Calculated properties

PET-OMAD-S (machine-learned potential) run on Li2BeS2 [Ibam] finished: volume of the conventional unit cell (Z = 4) = 287.6 Å³, volume per atom = 14.38 Å³
r2SCAN run on β-bismuth ferrite finished: volume of the conventional unit cell = 239.0 Å³, number of formula units Z = 4
MS2 run on TiAuGa [F-43m] finished: volume of the conventional unit cell = 219.4 Å³, number of formula units Z = 4, volume per atom = 18.28 Å³
MS-B86bl run on BaN2 [I4/mmm] finished: volume of the conventional unit cell (Z = 2) = 113.4 Å³
r2SCAN run on BaGe2Sb2 [P42mc] finished: volume of the conventional unit cell (20 atoms) = 634.0 Å³
r2SCAN run on indium [Cmcm] finished: volume of the conventional unit cell (4 atoms) = 106.3 Å³, volume per atom = 26.58 Å³
r2SCAN run on VWC [P3m1] finished: volume of the conventional unit cell (Z = 1) = 34.83 Å³
r2SCAN run on thallium indium disulfide [I-42d] finished: volume of the conventional unit cell = 457.1 Å³, number of atoms in the cell = 16
WC run on Hf4ZnGaC2 [P-6m2] finished: volume of the conventional unit cell = 127.7 Å³, number of formula units Z = 1, volume per atom = 15.97 Å³
PBE run on HfZr3O8 [Pm] finished: volume of the conventional unit cell (12 atoms) = 145.3 Å³
HSE06 run on ZrTiFe2 [P4/mmm] finished: volume of the conventional unit cell = 56.75 Å³, number of formula units Z = 1
r2SCAN run on Zr4In5 [I4/mmm] finished: volume of the conventional unit cell (18 atoms) = 403.6 Å³
r2SCAN run on Mn2Co4BeSi [P4/mmm] finished: volume of the conventional unit cell = 83.28 Å³, number of atoms in the cell = 8
r2SCAN run on CrB-type scandium monosilicide finished: volume of the conventional unit cell = 144.6 Å³, number of atoms in the cell = 8
PET-OMat-S (machine-learned potential) run on ruthenium [Pm-3n] finished: volume of the conventional unit cell = 113.5 Å³, number of atoms in the cell = 8
PET-OMAD-S (machine-learned potential) run on Si2SO3 [C2] finished: volume of the conventional unit cell = 199.9 Å³, number of atoms in the cell = 12